DFT results

Within DFT (r2SCAN), CdRhTe (space group F-43m) is found to have a volume of 21.6 Å³ per atom.